compound  symmetry  theory  result
wurtzite OZn  P6₃mc  LDA  conventional cell volume 44.89 Å³; number of atoms in the cell 4
AlAsBGaInN₃  P1  PET-MAD-S 1.6 (machine-learned potential)  unit cell volume 101.0 Å³; number of formula units Z 1